DFT results

- FSV [P-1, no. 2]: r²SCAN+rVV10 (remark: the magnetic order is undecided) magnetic moment 2.00 μB per formula unit
- GdMnRuGe2 [I-4m2]: PBEsol (remark: another spin order may be lower) magnetic moment 4.31 μB per formula unit
- BiFeLaO6Sc [R3, no. 146]: LDA (remark: not the ground state) magnetic moment 5.0 μB per formula unit
- MgCr2C [P63/mmc]: PBEsol (remark: the magnetic order is undecided) magnetic moment 0.6 μB per formula unit
- HfN3Ta [C2/m, no. 12]: r²SCAN magnetic moment 0.00 μB per formula unit
- Co2Ge2La3 [Immm, no. 71]: r²SCAN magnetic moment 2.18 μB per formula unit
- Cr3Fe2O12 [P-1, no. 2]: r²SCAN+U magnetic moment 0.00 μB per formula unit
- In6IrO12 [R-3]: r²SCAN magnetic moment 0.00 μB per formula unit
- BeGa4Ir6Zn [P4mm, no. 99]: PBEsol magnetic moment 0.00 μB per formula unit
- Fe4NiSi3 [P-31m]: r²SCAN (remark: the magnetic order is undecided) magnetic moment 0.00 μB per formula unit
- Bi4Ni3Th3 [I-43d, no. 220]: r²SCAN+rVV10 magnetic moment 0.00 μB per formula unit
- wolframite-type MgWO4 [P2/c]: rev-vdW-DF2 magnetic moment 0.00 μB per formula unit
- Ba8N8O16Ta7W [P4mm, no. 99]: r²SCANh magnetic moment 0.00 μB per formula unit
- BaFe2HfO6 [P4/mmm, no. 123]: HSEsol (remark: another spin order may be lower) magnetic moment 10.0 μB per formula unit
- Li2FeO3 [C2/m]: r²SCAN+U magnetic moment 0.00 μB per formula unit
- OSbSc3 [Pm-3m, no. 221]: r²SCAN+rVV10 magnetic moment 0.00 μB per formula unit
- MnWO4 [P2/c]: HSE06 magnetic moment 0.00 μB per formula unit
- LiNbO3-type ZnTiO3 [R3c]: r²SCAN+U magnetic moment 0.00 μB per formula unit
- Co2FeNi2 [I4mm, no. 107]: r²SCAN (remark: another spin order may be lower) magnetic moment 7.76 μB per formula unit
- ClFFe [P42/mmc, no. 131]: r²SCAN+U magnetic moment 0.00 μB per formula unit
- HNiO2 [C2/m, no. 12]: r²SCAN+rVV10 magnetic moment 0.00 μB per formula unit
- Cr2HgO5 [Cmcm, no. 63]: r²SCAN magnetic moment 0.00 μB per formula unit
- ErSeTeTl [R3m, no. 160]: r²SCAN (remark: another spin order may be lower) magnetic moment 2.96 μB per formula unit
- B5BeCe [I4/mmm, no. 139]: r²SCAN magnetic moment 0.00 μB per formula unit
- Fe4Ga2Ni [R-3m, no. 166]: r²SCAN magnetic moment 0.00 μB per formula unit
- Co2CuIn4 [C2/m, no. 12]: r²SCAN (remark: another spin order may be lower) magnetic moment 3.10 μB per formula unit
- CNb3Ni3 [Fd-3m, no. 227]: PBE magnetic moment 0.00 μB per formula unit
- Ba5C2CuO2 [Pm, no. 6]: r²SCAN+rVV10 (remark: the magnetic order is undecided) magnetic moment 0.43 μB per formula unit
- PtNi5 [P-3m1]: PBEsol (remark: another spin order may be lower) magnetic moment 3.38 μB per formula unit
- LiMnS2 [I41/amd, no. 141]: r²SCAN magnetic moment 0.00 μB per formula unit
- Co7Ti6 [R-3m, no. 166]: r²SCAN (remark: doubtful) magnetic moment 5.94 μB per formula unit
- Mg3Ni2 [P21/m, no. 11]: r²SCAN magnetic moment 0.00 μB per formula unit